With LAK, we obtain for Al3BN2P2 in #115 a volume of the unit cell of 104.0 Å³, a number of formula units Z of 1 and a volume per atom of 13.00 Å³.
Calculations on SmMn6Ge4Si2 in #191 with PBE yield a volume of the unit cell (13 atoms) of 187.1 Å³.
With PBE, we obtain for Zr3Co2Al in #227 a volume of the unit cell (96 atoms) of 1628 Å³.
With vdW-DF3-opt2, we obtain for Ag4Bi3 in #71 a volume of the unit cell of 321.6 Å³ and a number of atoms in the cell of 14.
Calculations on Sn3Hg3Se5Te in #99 with PBEsol yield a volume of the unit cell (Z = 1) of 304.9 Å³.
Calculations on Pb2SSe in #166 with CHGNet 0.3.0 (machine-learned potential) yield a volume of the unit cell (hexagonal axes) of 343.6 Å³ and a number of formula units Z of 3.
Calculations on Zn(OH)2 in #36 with r2SCAN+rVV10 yield a volume of the unit cell of 161.8 Å³ and a number of atoms in the cell of 20.
With r2SCAN, we obtain for Ba8Zn in #69 a volume of the unit cell (Z = 4) of 2161 Å³.